Calculated properties

Within r²SCAN, AuC2N3 [Cmcm] is found to have a unit cell volume (Z = 4) of 343.9 Å³ and a volume per atom of 14.33 Å³.
Within HSE, Zn2SnS4 [I-4] is found to have a unit cell volume (Z = 2) of 318.9 Å³.
NaZnP [P63mc] was studied in BLYP, where its unit cell volume (Z = 2) equals 144.4 Å³.
L12 Co$_3$Pt was studied in MACE-MPA-0 (machine-learned potential), where its unit cell volume equals 49.06 Å³, its number of formula units Z equals 1 and its volume per atom equals 12.26 Å³.
Within GGA-PBEsol, LaCeCu2Ge2 [P-6m2] is found to have a unit cell volume (12 atoms) of 245.3 Å³.
ScAgO$_2$ [P6$_3$/mmc] was studied in revTPSS, where its unit cell volume (8 atoms) equals 111.6 Å³.
La$_2$CdO$_2$Se$_2$ [P4$_2$/nmc] was studied in r²SCAN, where its unit cell volume equals 311.9 Å³ and its number of formula units Z equals 2.
Within r²SCAN+rVV10, Ca$_3$IrC [Immm] is found to have a unit cell volume of 286.0 Å³, a number of atoms in the cell of 10 and a volume per atom of 28.60 Å³.
Within AM05, PtPdTe$_4$ [P2/m] is found to have a unit cell volume of 147.7 Å³, a number of atoms in the cell of 6 and a volume per atom of 24.62 Å³.
Zn6SnO8 [Fm-3m] was studied in GGA-PBEsol, where its unit cell volume (Z = 4) equals 641.1 Å³.
CaIrPdGe$_2$ [I$\bar{4}$m2] was studied in r²SCAN, where its unit cell volume (10 atoms) equals 182.6 Å³.
Within MACE-MPA-0 (machine-learned potential), RbSmS2 [R-3m] is found to have a unit cell volume (hexagonal axes, 12 atoms) of 349.7 Å³ and a volume per atom of 29.14 Å³.
Within r²SCAN+rVV10, Nb$_3$Te$_2$ [I4/mmm] is found to have a unit cell volume of 225.5 Å³, a number of formula units Z of 2 and a volume per atom of 22.55 Å³.
Within GGA-PBE, groutite (HMnO$_2$) (remark: doubtful: the cell's symmetry or starting geometry may have kept it from a lower structure) is found to have a unit cell volume (Z = 4) of 137.1 Å³ and a volume per atom of 8.569 Å³.
Within DFT-LDA, ordered Sn$_{0.25}$Si$_{0.75}$ [R3m] is found to have a unit cell volume (hexagonal axes, 12 atoms) of 274.0 Å³.
Within optPBE-vdW, HfZrPtSe6 [P3m1] is found to have a unit cell volume of 227.9 Å³, a number of formula units Z of 1 and a volume per atom of 25.32 Å³.
Within r²SCAN, La$_2$ScTaO$_7$ [Imma] is found to have a unit cell volume of 608.1 Å³, a number of atoms in the cell of 44 and a volume per atom of 13.82 Å³.
AuAg$_3$In [R3m] was studied in GGA-PBEsol, where its unit cell volume (hexagonal axes) equals 268.2 Å³, its number of formula units Z equals 3 and its volume per atom equals 17.88 Å³.
PaCo$_2$Be$_2$ [I4/mmm] was studied in GGA-PBE, where its unit cell volume equals 126.5 Å³ and its number of formula units Z equals 2.
Bi$_4$PdTe$_3$ [R3m] was studied in r²SCAN+rVV10, where its unit cell volume (hexagonal axes, 24 atoms) equals 746.6 Å³.
AlGa2Si3P3 [Cm] was studied in r²SCAN+D4, where its unit cell volume (Z = 4) equals 724.2 Å³.
Sn$_5$MgS$_4$Te$_2$ [P3m1] was studied in GGA-PBEsol, where its unit cell volume (12 atoms) equals 391.0 Å³ and its volume per atom equals 32.58 Å³.
Y$_5$Cr$_2$B$_7$ [Cmmm] was studied in GGA-PBE, where its unit cell volume equals 441.3 Å³ and its number of formula units Z equals 2.
Within PET-MAD-S 1.6 (machine-learned potential), TiNbSi$_2$ [P4/mmm] is found to have a unit cell volume (4 atoms) of 66.07 Å³.
C$_7$H$_5$LaO$_7$S [P$\bar{1}$] was studied in r²SCAN+rVV10, where its unit cell volume (42 atoms) equals 458.2 Å³.
Within HSE, Mg$_3$BeO$_4$ [P1] is found to have a unit cell volume (Z = 5) of 352.0 Å³ and a volume per atom of 8.800 Å³.
Within r²SCAN+D3, Sr$_2$ZnTaO$_6$ [R$\bar{3}$] is found to have a unit cell volume (hexagonal axes, Z = 3) of 373.5 Å³.
Within r²SCAN, L12 YPt3 [Pm-3m] is found to have a unit cell volume of 68.74 Å³ and a number of formula units Z of 1.
Within r²SCAN, Mg$_3$Pt$_4$In$_4$ [Immm] is found to have a unit cell volume (Z = 2) of 415.1 Å³.
ZrSi2 [I4/mmm] was studied in PBE+SOC, where its unit cell volume equals 99.06 Å³, its number of atoms in the cell equals 6 and its volume per atom equals 16.51 Å³.
Within GGA-PBE, Na$_2$PbNP [P4/mmm] is found to have a unit cell volume (5 atoms) of 99.09 Å³.
Within GGA-PBE, Na$_2$HgO$_2$ [I4/mmm] is found to have a unit cell volume (10 atoms) of 161.5 Å³ and a volume per atom of 16.15 Å³.